First-principles data

When Ba₂PdS (Imma) is calculated with PBEsol, the volume of the unit cell is 1030 Å³, the number of atoms in the cell is 32 and the volume per atom is 32.17 Å³. When GaIn₂Sn₃ (Cmmm) is calculated with r2SCAN, the volume of the unit cell is 307.2 Å³ and the number of atoms in the cell is 12.